DFT results

KTaF6 (#225) (on the lattice of TlTaF6) was studied in r2SCAN (remark: doubtful: two programs disagree under PBEsol), where its ⟨dNN⟩ (K site, 6-fold coordination) equals 2.804 Å.